DFT results

Compound  Symmetry  Case  Functional  Remark  Enthalpy of formation [eV/atom]
cubic AlAuCo  No. 216  -  PET-OMat-S (machine-learned potential)  not the ground state  0.10
orthorhombic AcClTe  No. 62  -  r²SCAN+rVV10  -  -2.45
rhombohedral Co₂FeSi₅  No. 166  non-spin-polarized  r2SCAN  -  -0.30
HgNiPaSe3  P-1  -  r²SCAN+rVV10  -  -0.84